DFT results

At the DFT-HSE06 level, rhombohedral LiLa2FeO6 (R-3) (remark: not the ground state) shows a volume of 11 Å³ per atom.

According to r²SCAN with HSE06 band edges, the CdSe(000-1)/Ru2Si interface (remark: this method failed a lab check: a barrier's change between two contacts on one III–V crystal; this method failed a lab check: a barrier's change between two nitrides or other such compounds on Si or Ge) has an electron barrier height of 0.220 eV and a hole barrier height of 1.20 eV.

According to r²SCAN with HSE06 band edges, a missing arsenic atom in tetragonal BeZnSn2As4 (I-4) (optimal growth conditions for forming the defect) has a defect formation energy at mid-gap of 1.49 eV.

At the r²SCAN+rVV10 with HSE06 band edges level, 1L-WSTe/1L-PtSTe (remark: this method failed a lab check: barrier for holes) shows a valence band discontinuity ΔE_v (positive if higher in PtSTe) of -0.264 eV.